With r²SCAN+rVV10, we obtain for In2Te2Se in Cc an average on-site force constant of In of 122 N/m, an average on-site force constant of Te of 100 N/m and an average on-site force constant of Se of 101 N/m.

Calculations on TaLi2O3 in C2/m with r2SCAN yield an average on-site force constant of Li of 49 N/m, an average on-site force constant of Ta of 518 N/m and an average on-site force constant of O of 205 N/m.

Calculations on AgHg3SbO6 in R-3c with r2SCAN yield an average on-site force constant of Ag of 46 N/m, an average on-site force constant of Hg of 215 N/m, an average on-site force constant of Sb of 525 N/m and an average on-site force constant of O of 196 N/m.

With r2SCAN, we obtain for CaHfAs2O8 in I-4m2 an average on-site force constant of Ca of 195 N/m, an average on-site force constant of Hf of 291 N/m, an average on-site force constant of As of 797 N/m and an average on-site force constant of O of 277 N/m.